## La2Ni3As4 (P-4m2)
r2SCAN meta-GGA results
cell volume (9 atoms): 167.8 Å³